Computed values

Task: estimate the r²SCAN+rVV10 result for the 237Np Mössbauer effect in NpRb₂S₄ (No. 139).
Answer: neptunium isomer shift referenced to NpAl₂ -34 mm/s

Q: What does r²SCAN+rVV10 give for the 237Np Mössbauer effect in NpIn₂Br₄F₂ (No. 12)?
A: The neptunium isomer shift referenced to NpAl₂ is -5 mm/s.

Task: estimate the r2SCAN result for the 237Np Mössbauer spectrum of NaMgNpCl6 (P-31c).
Answer: neptunium isomer shift referenced to NpAl₂ 30 mm/s

Task: estimate the r2SCAN result for the 237Np Mössbauer effect in NpPO₄Cl (No. 12).
Answer: neptunium isomer shift referenced to NpAl₂ -4 mm/s

Q: What does r2SCAN give for the 237Np Mössbauer effect in TaNp₃Na₄N₈ (No. 166)?
A: The neptunium isomer shift referenced to NpAl₂ is -30 mm/s.

Task: estimate the r²SCAN+rVV10 result for the 237Np Mössbauer effect in NpAc₃Rb₃S₈ (No. 166).
Answer: neptunium isomer shift referenced to NpAl₂ -2 mm/s

Q: What does r2SCAN give for the 237Np Mössbauer effect in NpKCs₂Cl₆ (No. 166)?
A: The neptunium isomer shift referenced to NpAl₂ is 29 mm/s.

Task: estimate the r2SCAN result for the 237Np Mössbauer effect in NpNa₃F₈ (No. 139).
Answer: neptunium isomer shift referenced to NpAl₂ -36 mm/s

Task: estimate the r2SCAN result for the 237Np Mössbauer effect in TiNpAgO₆ (No. 163).
Answer: neptunium isomer shift referenced to NpAl₂ -75 mm/s

Q: What does r2SCAN give for the 237Np Mössbauer effect in W₃NpRb₂O₁₂ (No. 166)?
A: The neptunium isomer shift referenced to NpAl₂ is -13 mm/s.

Task: estimate the r2SCAN result for the 237Np Mössbauer effect in Ir₅NpP₂ (No. 71).
Answer: neptunium isomer shift referenced to NpAl₂ 2 mm/s